First-principles data

Q: What does r2SCAN give for Sr₃Sc₂O₆ (I4/mmm) (+2.4% (001) biaxial strain, out-of-plane dimension fixed)?
A: The softest optical mode frequency at q = 0 (negative if unstable) is 50.20 cm^-1, the average ε_∞ is 3.699, the direction-averaged n(0) is 1.923 and the double refraction (n_e − n_o) is -0.008.

Task: estimate the r2SCAN result for PdAu₃F₉ (Cc).
Answer: avg. Bader vol. (Pd) 11.1 Å3, avg. Bader vol. (Au) 20.8 Å3 and avg. Bader vol. (F) 14.2 Å3

Task: estimate the r2SCAN+rVV10 shifted to the HSE06 gap result for K₄AgAuP₂ (C2/m).
Answer: calculated absorption onset energy minus bandgap 0.40 eV, direct-transition absorption onset at α = 10 × 10⁴ cm⁻¹ 2.29 eV, linear absorption coefficient (direct transitions, 589 nm) 3.5 per μm and photovoltaic efficiency limit of a 0.5 μm film from direct optical transitions 20.0 %

Q: What does r2SCAN give for Ba₂AgGa₇ (P4̄m2)?
A: The absorption cross section per unit volume of a small sphere in water from 400 to 700 nm is 13 μm²/μm³ and the absorption cross section per unit volume of a small sphere in water from 700 to 1350 nm is 5.6 μm²/μm³.

Task: estimate the r2SCAN + spin-orbit coupling result for Cr₂VTe₄ (C2/m).
Answer: μ_orb of V (spins ∥ b) -0.028 Bohr magnetons

Task: estimate the r2SCAN result for Ti6InGa (P-6m2).
Answer: wavelength at the reflectance minimum 410 nm and reflectivity at the dip 49 %

Q: What does r2SCAN give for ScNi₂In₂ (P4/nmm) (remark: elastically unstable)?
A: The mass per unit volume is 7.19 g/cm³.

Task: estimate the r2SCAN result for BaCuN (C2/c).
Answer: interband imaginary permittivity ε″ at 0.5 eV 2.2, interband imaginary permittivity ε″ at 0.75 eV 1.8, interband imaginary permittivity ε″ at 1 eV 2.4, interband imaginary permittivity ε″ at 1.25 eV 4.7, interband imaginary permittivity ε″ at 1.5 eV 5.3 and interband imaginary permittivity ε″ at 2 eV 6.9

Q: What does HSE06+D3 give for C₉H₇N₅ (P1̄) (pressure: 1.5 GPa)?
A: The longest center-to-vertex distance in the H coordination polyhedron is 1.087 angstrom and the relative volume change is -8.944 %.

Q: What does DD-RSH-CAM give for a vacancy on the Ge sublattice (V(Ge)) in BaGeSiS₄ (P2₁/m)?
A: The transition level (+2/0) above E_v is 1.13 eV, the transition level (+2/0) below E_c is 2.87 eV, the transition level (0/−2) above E_v is 1.72 eV and the transition level (0/−2) below E_c is 2.28 eV.

Task: estimate the r2SCAN result for Au3InBi (P21/m).
Answer: average partial charge on gold by Bader partitioning -0.48 e, average partial charge on indium by Bader partitioning 0.78 e and average partial charge on bismuth by Bader partitioning 0.66 e

Q: What does HSE06 give for Sn2TeAt2 (R-3m)?
A: The calculated smallest direct gap is 0.87 eV, the calculated band gap with SOC is 0.49 eV and the calculated lowest direct bandgap including spin-orbit interaction is 0.49 eV.

Task: estimate the r2SCAN result for ZrRh₅Ga₄ (P4/mmm).
Answer: electric field gradient (EFG) V_zz at zirconium nuclei -6.22 ×10²¹ V/m², Zr quadrupolar asymmetry parameter η_Q 0.00, magnitude of C_Q(Zr) 26.5 MHz and highest ν_NQR(Zr) 7.94 MHz

Q: What does r2SCAN give for LaIrIn₄ (Cmcm)?
A: The stiffness coefficient c44 is 28.2 GPa, the stiffness coefficient c55 is 57.4 GPa and the stiffness coefficient c66 is 32.9 GPa.

Q: What does HSE06+BSE give for ScO2 (C2/m) (+1.2% biaxial strain in the (001) plane)?
A: The E_B of the lowest-lying direct exciton is 0.800 eV, the lowest optically allowed excitonic transition energy is 4.587 eV and the refractive index n at 589 nm with electron-hole interaction is 2.208.

Task: estimate the r2SCAN result for Zr₂TiPd (Cmcm).
Answer: cell volume per atom 19.8 Å^3/atom

Task: estimate the r2SCAN result for FeIr₃ (Pm3̄m).
Answer: maximum local magnetic moment 3.21 Bohr magnetons, saturation magnetisation μ_0M_s 0.00 T, modulus of the electron spin polarization P(E_F) 0.00 % and ferromagnetic stabilization energy relative to the lowest competing magnetic order -53 meV per magnetic atom

Task: estimate the r2SCAN result for LiSc₃O₄ (I4/mmm).
Answer: mass per unit volume 4.13 g/cm³, cohesive energy (E_coh) 6.33 eV atom⁻¹ and DOS(E_F) 0.281 per eV per atom

Q: What does r2SCAN+rVV10 give for a neutral vacancy on the H sublattice (V(H)) in C₂H₅KN₃O₄PS (P1̄) (Wyckoff 2i, x = 0.46, y = 0.91, z = 0.88, hydrogen-rich growth)?
A: The E_f is 2.68 eV.

Task: estimate the r2SCAN result for Sc₂Ni₆Ga (C2/m).
Answer: R(450 nm) 56 %, R(550 nm) 58 %, R(633 nm) 59 % and R(650 nm) 60 %

Task: estimate the HSE06 result for a S-on-C substitution adjacent to a H interstitial defect (S(C)–Hᵢ) in 4H-silicon carbide (remark: S_C–H_i(+3) is lower with its parts further apart; shallow levels aren't counted).
Answer: maximum stable charge 3 e

Task: estimate the r2SCAN result for Bi₄Ru₃IrO₁₄ (R3̄m).
Answer: maximum local magnetic moment 0.97 Bohr magnetons, saturation magnetisation μ_0M_s 0.00 T, modulus of the electron spin polarization P(E_F) 0.00 % and ferromagnetic stabilization energy relative to the lowest competing magnetic order -75 meV per magnetic atom

Q: What does HSE06 give for anatase TiO2 (I41/amd) (+3% shear strain between [100] and [001])?
A: The calculated smallest direct gap is 3.988 eV.
When unstrained TiO2 (anatase, I41/amd) is measured, the smallest direct gap is 3.5 eV.

Task: estimate the PBE+D3 result for rock-salt gadolinium arsenide.
Answer: ΔE_f -1.57 eV atom⁻¹
Measurements on it find a formation enthalpy of -74.4 kcal/mol (NaCl structure).

Task: estimate the r2SCAN result for MgTi2CoIr2Al2 (P-4m2).
Answer: Co–Al nearest-neighbor distance 2.61 angstrom, Ir–Al nearest-neighbor distance 2.61 angstrom, Ti–Co nearest-neighbor distance 2.61 angstrom, Ti–Ir nearest-neighbor distance 2.61 angstrom and Mg–Ti nearest-neighbor distance 2.69 angstrom

Task: estimate the r2SCAN result for cubic perovskite BiGaO₃.
Answer: ΔE_f -1.48 eV atom⁻¹

Q: What does r2SCAN+rVV10 give for MgHg₂Te₃ (Cc)?
A: The cell volume per atom is 34.3 Å^3/atom.

Task: estimate the the study of adsorption in HSE06 (starting from r2SCAN's structures) result for the (0001) surface of ilmenite-type ZnTiO3 (R-3).
Answer: adsorption energy E_ads of OH calculated with the HSE06 hybrid functional 2.39 eV

Q: What does r2SCAN+U give for CsNa₂CrO₄ (I4̄2m)?
A: The electron occupation of the 5p subshell per cesium atom is 5.9, the centre of gravity of the occupied Cs 5p states with respect to the top of the valence band is -8.66 eV, the electron occupation of the 3d subshell per chromium atom is 4.0, the centre of gravity of the occupied Cr 3d states with respect to the top of the valence band is -4.82 eV, the electron occupation of the 2p subshell per oxygen atom is 5.0 and the centre of gravity of the occupied O 2p states with respect to the top of the valence band is -3.78 eV.

Q: What does r2SCAN give for La₂Ga₂AlAs₅ (I4̄m2) (constrained to the In₂Ga₂AlAs₅ lattice)?
A: The softest optical mode frequency at q = 0 (negative if unstable) is -62.22 cm^-1.

Q: What does r2SCAN give for V2Cr4Al3C3 (C2/c)?
A: The K_0 is 157 GPa.

Task: estimate the r2SCAN result for rutile zinc fluoride (P4₂/mnm).
Answer: E_above_hull 0.0 meV atom⁻¹, cohesive energy (E_coh) 3.67 eV atom⁻¹ and mass per unit volume 4.96 g/cm³
As measured, ZnF2 (P42/mnm) has a cohesive energy of 3.63 eV per atom (heats of formation) and a density of 4.95 g/cm³ (tetragonal).